DFT results

compound & space group & theory & optical reflectivity R at 450 nm [%] & optical reflectivity R at 550 nm [%] & optical reflectivity R at 633 nm [%] & optical reflectivity R at 650 nm [%] \\
\hline
LaNi5Al7 & Imm2 & r²SCAN & 51 & 48 & 51 & 52 \\
Y₈P₃Se₄S & R3̄m & r²SCAN & 19 & 9 & 35 & 42 \\
YBa₂B₁₈ & P4/mmm & r²SCAN & 29 & 25 & 20 & 19 \\
Ir₃YB₂ & P6/mmm & r²SCAN & 46 & 57 & 55 & 53 \\